First-principles data

| compound | symmetry | method | energy above the convex hull [meV/atom] | cohesive energy [eV/atom] | Fermi-level density of states [per eV per atom] | band-structure Sommerfeld coefficient γ_band [mJ/(mol K²)] | crystallographic density D_x [g/cc] | SOC-corrected formation energy [eV/atom] |
|---|---|---|---|---|---|---|---|---|
| RbYbGaTe3 | Cmcm | r²SCAN+rVV10 | 31 | 3.43 | 0.71 | 10.02 | 5.64 | -1.149 |